DFT results

AlGe3C3N (#6) | r2SCAN meta-GGA | volume of the conventional unit cell (Z = 1) 93.44 Å³